Simulation summary

Crystal; Symmetry; Case; Theory; Remark; Result
Sr2GeSe2S2; Ama2, orthorhombic; -; r2SCAN meta-GGA; signs depend on the cell's orientation; "second-harmonic coefficient (d31) 16.2 pm/V; second-harmonic coefficient (d32) -15.9 pm/V; second-harmonic coefficient (d33) -5.90 pm/V"
Sc3IrO7; C2221, orthorhombic; -; r2SCAN meta-GGA; elastically unstable; "elastic constant (C11) 232 GPa; elastic constant (C12) 81.3 GPa; elastic constant (C13) 137 GPa; elastic constant (C22) 342 GPa; elastic constant (C23) 117 GPa; elastic constant (C33) 340 GPa"
Sr2CN2H2; P-3m1, trigonal; -; AM05; -; mean electron effective mass 0.69 electron masses
rhombohedral PtCoO2(01-12) on a tantalum nitride (10-10) (P-6m2) substrate; -; -; r2SCAN+rVV10; -; "work of separation 2.61 J/m²; shortest distance across 1.99 Å; contact potential -0.228 eV"
cubic sodium selenide (111)/hexagonal cadmium sulfide (0001)A heterojunction; -; -; r2SCAN+rVV10 with HSE06 band edges; -; "valence offset (film less substrate) -0.38 eV; conduction offset (film less substrate) 0.38 eV"
La3GdCu2O8; P4mm; -; r2SCAN+U; -; formation energy -2.94 eV per atom
Ca3GaAs3; Pnma, orthorhombic; absolute temperature 600 K; r2SCAN meta-GGA; -; "cubic forces at classical thermal displacements percent of harmonic 28; four phonon percent of heat carrying phonons scattering 11; tunnelling percent of conductivity 27"
C14H10CuO4; P21/c; -; r2SCAN+rVV10; -; site moments (Cu) 0.68 μB
CdB2O4; I4/m, tetragonal; -; GGA-PBEsol; -; "hole mass (harmonic mean over directions) 1.523 m_e; shear modulus (Hill average) 42.97 GPa; Young's modulus (Hill average) 100.7 GPa; elastic constant C11 93.21 GPa; elastic constant C12 -0.23 GPa"
Ba4SrAu2O8; I4/mmm; neutral Ba interstitial, 30-atom cell, from the pure elements; GGA-PBEsol; -; formation energy 0.50 eV
Ti2Co2Pt; P4/mbm, tetragonal; -; r2SCAN meta-GGA; -; "mean Bader charge (Ti) 1.43 e; mean Bader charge (Co) -0.80 e; mean Bader charge (Pt) -1.26 e"
Y5BiSe4; C2/m, monoclinic; -; r2SCAN+rVV10; -; "mean Bader basin volume (Y) 16.4 Å³; mean Bader basin volume (Bi) 40.3 Å³; mean Bader basin volume (Se) 32.1 Å³"
C6H4O2NI; P21, monoclinic; -; r2SCAN+rVV10; -; "field gradient Vzz (N) -2.38 ×10²¹ V/m²; field gradient's asymmetry (N) 0.08; quadrupole coupling size (N) 1.18 MHz; highest NQR line (N) 0.907 MHz; field gradient Vzz (I) 109 ×10²¹ V/m²; field gradient's asymmetry (I) 0.07"
Ba2BiFeO6; Fm-3m; at 300 K; r2SCAN+U; -; "cubic forces at classical thermal displacements percent of harmonic 18; four phonon percent of heat carrying phonons scattering 10; tunnelling percent of conductivity 8"
Bi2Sn3Sb6; R3m, rhombohedral; -; GGA-PBEsol; -; lowest optical phonon at the zone centre (negative if imaginary) 27.11 cm⁻¹
ScHf2Ru9; R-3m, rhombohedral; lattice fixed to that of ScHf2Fe9; OFR2; -; density of states within about 0.4 eV of the Fermi level 1.051 states/eV per atom
Tl8NpSe6; R-3, rhombohedral; -; r2SCAN+rVV10; -; "nearest neighbours (Np–Se) 2.85 Å; nearest neighbours (Tl–Se) 2.95 Å"
Ni3Sb2Se2; C2/m; -; r2SCAN meta-GGA; -; "elastic constant (C44) 42.7 GPa; elastic constant (C55) 39.7 GPa; elastic constant (C66) 45.4 GPa; elastic constant (C15) -16.6 GPa; elastic constant (C25) -3.1 GPa; elastic constant (C35) -2.5 GPa"
Cs4PtTe; P4/mmm, tetragonal; -; r2SCAN shifted to the HSE06 gap with spin–orbit coupling; -; "refractive index at 589 nm (across c) 2.34; refractive index at 589 nm (along c) 2.31"
Ba3Sr3Sb2N2; P63/mmc, hexagonal; La_{Sr} defect, Δμ at the growth limit of lowest defect ΔH_f; r2SCAN+rVV10 with HSE06 band edges; further charges may be stable; formation energy with Fermi level in mid gap 0.02 eV
NaMnCl3; R-3; neutral Mn vacancy, 30-atom cell; DSH; -; "calculated gap between filled and empty levels 3.110 eV; net spin moment of the cell 23 μB; largest spin moment on one atom 4.719 μB"
Fe2Bi3; R-3c, rhombohedral; -; r2SCAN meta-GGA; -; "states at the Fermi level per eV per atom of its element (Fe 3d) 0.81; states at the Fermi level per eV per atom of its element (Bi 6s) 0.021; states at the Fermi level per eV per atom of its element (Bi 6p) 0.29"
ScTiNi4; F-43m, cubic; -; r2SCAN meta-GGA; -; "nearest neighbours (Ni–Ni) 2.38 Å; nearest neighbours (Sc–Ni) 2.80 Å; nearest neighbours (Ti–Ni) 2.80 Å"
cubic Pd3Sn(111) on a monoclinic ditellurium pentoxide (001) substrate; -; -; r2SCAN+rVV10; this method failed a lab check: work of separation; work of separation 0.83 J/m²